Simulation summary

## monoclinic HfO₂, Y atom occupying a Hf lattice site (YHf)
PBE0 results
remark: the host may rearrange around Y_Hf(+1)
transition level above valence band (+1/0): 0.63 eV

## tetragonal Li₂GeF₆ in #136, Tm atom occupying a Li lattice site (TmLi)
DD-RSH-CAM results
remark: 4f levels left out
transition level above valence band (+2/0): 9.14 eV
transition level below conduction band (+2/0): 4.53 eV
transition level above valence band (0/-2): 10.80 eV
transition level below conduction band (0/-2): 2.87 eV

## antifluorite PtK₂Cl₆ in #225, Sr atom occupying a K lattice site (SrK)
r2SCAN+rVV10 with HSE06 band edges results
remark: further charges may be stable
transition level above valence band (+1/0): 2.15 eV
transition level below conduction band (+1/0): 0.92 eV

## P2TeS6 in R3, Cl on S's site, site 9b at -0.01 0.31 0.97
r2SCAN+rVV10 with HSE06 band edges results
transition level above valence band (+1/0): 1.09 eV
transition level below conduction band (+1/0): 0.90 eV
transition level above valence band (0/-1): 1.27 eV
transition level below conduction band (0/-1): 0.73 eV